Calculated properties

Crystal & Space group & Method & Heat capacity at constant pressure at 300 K (r2SCAN) [J/(mol K)] & experiment \\
\hline
Gd2CCl & P63/mmc & r2SCAN, quasi-harmonic to first order, at constant pressure, with the electrons' part, if any & 93.6 & - \\
Sc4C3 & I-43d & r2SCAN, quasi-harmonic to first order, at constant pressure, with the electrons' part, if any & 139.3 & - \\
calcium hafnium nitride (CaHfN2) & R-3m, No. 166 & r2SCAN, quasi-harmonic to first order, at constant pressure, with the electrons' part, if any & 80.4 & - \\
copper aluminum sulfide (Cu2AlS3) & Cc, No. 9 & r2SCAN, quasi-harmonic to first order, at constant pressure, with the electrons' part, if any & 135.6 & - \\
sodium nitride (NaN3) & Pnnm, No. 58 & r2SCAN, quasi-harmonic to first order, at constant pressure, with the electrons' part, if any & 74.4 & NaN3 (R-3m): heat capacity 76.6 J/(mol K) (298 K) \\
Ag6Zn2Si & Imm2 & r2SCAN, quasi-harmonic to first order, at constant pressure, with the electrons' part, if any & 229.5 & - \\
chalcopyrite MgGeP2 & - & r2SCAN, quasi-harmonic to first order, at constant pressure, with the electrons' part, if any & 87.2 & - \\
AlSbO4 & Cmmm, No. 65 & r2SCAN, quasi-harmonic to first order, at constant pressure, with the electrons' part, if any & 102.6 & - \\
Ta-Cu compound TaCu3 & P4/nmm, No. 129 & r2SCAN, quasi-harmonic to first order, at constant pressure, with the electrons' part, if any & 98.0 & - \\
chromium cobalt silicide (CrCoSi) & Pnma, No. 62 & r2SCAN, quasi-harmonic to first order, at constant pressure, with the electrons' part, if any & 64.5 & - \\
yttrium molybdenum oxide (Y2MoO6) & P212121, No. 19 & r2SCAN, quasi-harmonic to first order, at constant pressure, with the electrons' part, if any & 173.7 & - \\
Al2Si2O7 & C2/c, No. 15 & r2SCAN, quasi-harmonic to first order, at constant pressure, with the electrons' part, if any & 167 & - \\
strontium calcium oxide (SrCa3O4) & R-3m, No. 166 & r2SCAN, quasi-harmonic to first order, at constant pressure, with the electrons' part, if any & 175.2 & - \\
Pd-Zn compound Pd2Zn & Pnma, No. 62 & r2SCAN, quasi-harmonic to first order, at constant pressure, with the electrons' part, if any & 74.4 & - \\
MgTaN2 & I41/amd & r2SCAN, quasi-harmonic to first order, at constant pressure, with the electrons' part, if any & 75.6 & - \\
zirconium titanium carbide (ZrTi4C5) & R-3m, No. 166 & r2SCAN, quasi-harmonic to first order, at constant pressure, with the electrons' part, if any & 180 & - \\